DFT results

Compound & Symmetry & Method & Result \\
\hline
NaAgO & I4/mmm & DFT-PBEsol & conventional cell volume (Z = 8) 406.3 Å³ \\
zinc-blende AlP & F$\bar{4}$3m & HSE06+D3 & conventional cell volume 159.3 Å³; number of formula units Z 4; volume per atom 19.91 Å³ \\
TiNb4 & I4/m & r2SCAN+SOC & conventional cell volume 178.2 Å³; number of atoms in the cell 10 \\
B$_{4}$PAsSb$_{2}$ & I$\bar{4}$2m & TM & conventional cell volume 238.8 Å³; number of atoms in the cell 16 \\
BaMn$_{2}$PAs & I4mm & DFT-PBEsol & conventional cell volume (Z = 2) 185.7 Å³ \\
ScAsS$_{2}$ & C2/c & DFT-PBEsol & conventional cell volume 339.1 Å³; number of formula units Z 4 \\
In2Sc2AlN5 & R3m & BEEF-vdW & conventional cell volume (hexagonal axes) 347.0 Å³; number of formula units Z 3; volume per atom 11.57 Å³ \\
SnSi5Ge6 & P3m1 & DFT-PBE & conventional cell volume (12 atoms) 277.7 Å³; volume per atom 23.14 Å³ \\
Al3As2Sb & P3m1 & MACE-MPA-0 (machine-learned potential) & conventional cell volume (Z = 1) 151.4 Å³ \\
Cu$_{3}$Ga$_{3}$SiSe$_{8}$ & P$\bar{4}$ & DFT-HSE06 & conventional cell volume 341.6 Å³; number of atoms in the cell 15; volume per atom 22.77 Å³ \\
HfNbPt$_{2}$Si$_{2}$ & Pmn2$_{1}$ & DFT-PBEsol & conventional cell volume 183.8 Å³; number of atoms in the cell 12 \\
Ir$_{3}$Te$_{6}$Se$_{2}$ & R$\bar{3}$ & DFT-r2SCAN & conventional cell volume (hexagonal axes) 775.2 Å³; number of atoms in the cell 33 \\